Calculated properties

With r2SCAN+rVV10, we obtain for rhombohedral Cl8La6Se (space group #148) a layer strain when freed of -0.8 %, a layer spacing in the crystal of 9.27 Å and a shortest contact between layers of 3.58 Å.
With r²SCAN, we obtain for monoclinic N3Na4Tc (space group #9) a theoretical band gap of 2.06 eV.